First-principles data

Calculations on tetragonal As₂EuNi₂ (#139) with PBE yield an E_form of -0.7 eV per atom.
With r²SCAN, we obtain for MgHgS2 (P-4m2) an E_form of -0.9 eV per atom.
With PBEsol, we obtain for BiScO3 (P63/mmc) (remark: doubtful: it includes the strain energy of another functional's geometry) an E_form of -2.4 eV per atom.
With PBE, we obtain for tetragonal Au₃Ho (#139) an E_form of -0.7 eV per atom.
With r2SCAN+U, we obtain for rhombohedral CaNiO₆Ti₂ (#146) an E_form of -2.9 eV per atom.
With r2SCAN+D4, we obtain for monoclinic ordered Zr₀.₅Ti₀.₅Te₂ (#10) an E_form of -0.9 eV per atom.
Calculations on rhombohedral RbS₂Sc (#166) with MACE-MPA-0 (machine-learned potential) yield an E_form of -1.7 eV per atom.
Calculations on triclinic MoNbO₆Sr₂ (#2) with HSE06 yield an E_form of -2.7 eV per atom.